Ca5 Ga1 Ge2 (I4/mcm, tetragonal) | r²SCAN | density of states at the Fermi level 0.41 per eV per atom
ZnInBi (F-43m) | r²SCAN+rVV10 | density of states at the Fermi level 0.11 per eV per atom